Calculated properties

Q: What does SevenNet-l3i5 (machine-learned potential) give for Au12Bi3Sb (Fmm2, no. 42) (remark: doubtful: it relaxed to a cell whose proportions differ from the given one's by over 8%)?
A: The volume of the conventional unit cell (64 atoms) is 1378 Å³ and the volume per atom is 21.53 Å³.

Task: estimate the PBEsol result for WAuSe4 (P2/m, no. 10).
Answer: volume of the conventional unit cell (Z = 1) 134.8 Å³